Be1 Cd1 Ge2 P4 [#82] / PET-OMAD-S (machine-learned potential) / conventional cell volume (Z = 2) 313.4 Å³
F2 Fe2 O1 Se2 Sr2 [#139] / DFT-r2SCAN / volume of the unit cell 310.5 Å³ / number of atoms in the cell 18
barium zirconium tin oxide Ba2ZrSnO6 [#225] / MACE-MPA-0+D3(BJ) (machine-learned potential) / cell volume (Z = 4) 589.4 Å³
As1 Ga3 P1 Sb1 [#44] / WC / unit cell volume 289.4 Å³ / number of atoms in the cell 12
In6W4Se17 [P3] / vdW-DF3-opt2 / cell volume V 674.7 Å³ / number of formula units Z 1
Ca12Ni6In [Im-3] / DFT-r2SCAN / conventional cell volume (Z = 2) 1027 Å³
Ge1 O4 Pb2 [#26] / DFT-PBEsol / volume of the conventional unit cell (28 atoms) 476.6 Å³
lead beryllium phosphide PbBe2P2 [#164] / optB88-vdW / conventional cell volume 86.47 Å³ / number of atoms in the cell 5
Nb2Pt [Cmmm] / DFT-r2SCAN / unit cell volume 511.2 Å³ / number of formula units Z 10 / volume per atom 17.04 Å³
tin molybdenum sulfide SnMoS4 [#10] / rev-vdW-DF2 / volume of the unit cell (Z = 1) 123.8 Å³ / volume per atom 20.63 Å³
Nb-Ni-Al compound NbNiAl2 [#119] / DFT-PBEsol / unit cell volume 115.3 Å³ / number of atoms in the cell 8
Cs2NiPt3Ge4 [C222] / DFT-r2SCAN / volume of the conventional unit cell (20 atoms) 504.0 Å³
delafossite CuAlO2 [#166] / DFT-r2SCAN / conventional cell volume (hexagonal axes, 12 atoms) 118.8 Å³ / volume per atom 9.901 Å³
Bi1 Sb1 Se3 [#11] / MACE-MPA-0 (machine-learned potential) / unit cell volume (10 atoms) 316.3 Å³
Ta-Ru-Ir-Co compound TaRuIrCo [#47] / LAK / unit-cell volume (4 atoms) 57.04 Å³
Be4TeO7 [F-43m] / DFT-r2SCAN / unit cell volume 435.9 Å³ / number of atoms in the cell 48
Cu1 P1 S1 [#62] / r2SCAN+rVV10 / unit cell volume (12 atoms) 205.2 Å³
Sr-Y-Au-Ga compound SrYAu2Ga2 [#164] / DFT-HSE06 / unit cell volume 138.5 Å³ / number of formula units Z 1
lanthanum copper manganese sulfide La4Cu6MnS10 [#2] / revPBE / unit-cell volume (Z = 1) 420.4 Å³
As1 Cd1 Cl1 Si1 [#156] / rev-vdW-DF2 / unit cell volume (Z = 2) 204.9 Å³ / volume per atom 25.61 Å³
cobalt rhenium oxide CoReO4 [#65] / r2SCAN+U / cell volume V 257.0 Å³ / number of atoms in the cell 24
Ag1 Br1 In1 P1 [#24] / DFT-PBEsol / volume of the conventional unit cell 441.8 Å³ / number of formula units Z 4
lithium antimonide Li7Sb [#187] / MACE-MPA-0 (machine-learned potential) / volume of the conventional unit cell (8 atoms) 149.1 Å³
sodium calcium antimonide NaCaSb [#216] / DFT-r2SCAN / cell volume 399.7 Å³ / number of formula units Z 4
scandium beryllium silicide Sc2BeSi3 [#69] / DFT-r2SCAN / volume of the conventional unit cell 751.2 Å³ / number of atoms in the cell 48
h-TiAl2 / DFT-HSE06 / unit cell volume (Z = 4) 188.1 Å³
Ba-Zn-Al-Sn compound BaZn2AlSn [#107] / r2SCAN+SOC / unit-cell volume 241.0 Å³ / number of atoms in the cell 10
chalcopyrite MgGeP2 / SevenNet-l3i5 (machine-learned potential) / conventional cell volume (16 atoms) 361.3 Å³
Ag-Cu compound AgCu [#123] / SevenNet-l3i5 (machine-learned potential) / volume of the unit cell (Z = 1) 29.99 Å³
Al1 Ga3 P3 Sb1 [#6] / MACE-MPA-0 (machine-learned potential) / unit cell volume 184.3 Å³ / number of atoms in the cell 8
hafnium zirconium molybdenum nitride HfZr3Mo4N4 [#107] / r2SCAN+SOC / unit cell volume 321.0 Å³ / number of formula units Z 2
yttrium boride YB12 [#225] / OFR2 / cell volume (52 atoms) 422.5 Å³